Simulation summary

Formula  Symmetry  System  Functional  Result
InZn₂PSe₂  R3m, no. 160  -  r2SCAN  optical dielectric constant calculated with r2SCAN 7.29
LiPTeO5  P-1  -  r2SCAN + SOC  hole-band spin splitting 0.00 meV; linear-in-k valence-band spin-splitting parameter 0.00 eV Å; conduction-electron spin splitting 0.00 meV; conduction-band spin-splitting constant α 0.00 eV Å
HgAgCsS₂  Cmme, no. 67  -  r2SCAN+rVV10  electron density-of-states effective mass 0.38 m_0; CB effective density of states at 300 K 5.8e+18 cm^-3; gap to the next-higher conduction band 0.54 eV; mh 0.85 m_0; mdh* 0.88 m_0; Nv at 300 K 2.1e+19 cm^-3
CaRb₄F₆  R-3c, no. 167  -  HSE06  calculated smallest direct gap 7.97 eV; calculated band gap in the presence of spin-orbit coupling 7.95 eV
K₄GeSe₄  P-43n, no. 218  Seᵢ center, in the growth environment that most promotes this defect  r2SCAN+rVV10 with HSE06 band edges  defect formation energy of the +2 charge state for EF at the valence band edge -0.05 eV; defect formation energy of the +1 charge state for EF at the valence band edge 0.39 eV; defect formation energy of the 0 charge state for EF at the valence band edge 1.09 eV; defect formation energy of the -1 charge state for EF at the valence band edge 4.16 eV; defect formation energy of the -2 charge state for EF at the valence band edge 7.00 eV
VAgTeO₅  P2₁/c, no. 14  -  r2SCAN  mean Bader effective charge QB of Ag 0.79 e; mean Bader effective charge QB of V 2.23 e; mean Bader effective charge QB of Te 2.46 e; mean Bader effective charge QB of O -1.10 e
ScBiTe₃  C2/m, no. 12  -  r2SCAN+rVV10  magnetic moment 0.00 μ_B/atom
AlGa₁₀ZnHf₄  P4mm, no. 99  -  r2SCAN  ρλ along the worst axis 41.6 ×10⁻¹⁶ Ω m²
GaKCl₄  Pnna, no. 52  -  r2SCAN+rVV10 shifted to the HSE06 gap  threshold energy for direct absorption of 1 per micrometer 6.13 eV; calculated absorption onset relative to the band gap 0.17 eV; threshold energy for direct absorption of 10 per micrometer 6.61 eV; 589 nm absorption coefficient due to k-conserving transitions 0.00 per μm; η_max of an ideal 0.5 μm thick solar cell (direct transitions only) 0.0 %
Zn₃La₂Ge₆  Cmcm, no. 63  -  r2SCAN  occupation n_5d per La atom 2.3; centre of gravity of the occupied La 5d states with respect to the Fermi energy -3.14 eV; occupation n_4f per La atom 0.2; centre of gravity of the occupied La 4f states with respect to the Fermi energy -1.77 eV; occupation n_3d per Zn atom 9.9; centre of gravity of the occupied Zn 3d states with respect to the Fermi energy -7.93 eV
IrNbTa₆  Cmmm, no. 65  -  r2SCAN  occupation n_5d per Ta atom 4.0; centre of gravity of the occupied Ta 5d states with respect to the Fermi energy -2.00 eV; occupation n_4d per Nb atom 4.4; centre of gravity of the occupied Nb 4d states with respect to the Fermi energy -1.84 eV; occupation n_5d per Ir atom 7.8; centre of gravity of the occupied Ir 5d states with respect to the Fermi energy -3.60 eV
Ni₉La₂Ca  R-3m, no. 166  -  r2SCAN  ρλ along the worst axis 28.4 ×10⁻¹⁶ Ω m²; current spin polarization -15 %
HfV2C2  C2  -  PBEsol  N(E) within ~0.4 eV of EF 0.551 states/eV per atom; ΔE relative to the Immm configuration 147.4 meV per atom
Hf2ZrIr  P4/mmm  -  r2SCAN  Hf 5d projected DOS at the Fermi level (states/eV per Hf atom) 0.75; Zr 4d projected DOS at the Fermi level (states/eV per Zr atom) 0.61; Ir 5d projected DOS at the Fermi level (states/eV per Ir atom) 0.62
In₂MgGe  P4/mmm, no. 123  -  HSE06  calculated electronic band gap 0.00 eV
VRhO₄  I4₁md, no. 109  -  r2SCAN + SOC  hole-band spin splitting 0.00 meV; conduction-electron spin splitting 0.00 meV